Computed values

## PdSe (001) [P42/mbc] grown on SrHBr (001) [P4/nmm]
r2SCAN+rVV10 results
work per unit area to separate the interface into two free surfaces: 0.243 J/m²
shortest interatomic distance across the interface: 2.65 Å
interfacial dipole: 0.618 eV